Within GGA-PBEsol, cubic magnesium tin germanide (Mg8SnGe3) [Pm-3m, no. 221] is found to have an incompressibility of 51 GPa. cubic Mg-Zr compound MgZr [Pm-3m, no. 221] was studied in r²SCAN, where its incompressibility equals 74 GPa. ScPdZn [Cmcm] was studied in r²SCAN, where its incompressibility equals 114 GPa. TiV3C4 [I4/mmm] was studied in r²SCAN, where its incompressibility equals 306 GPa.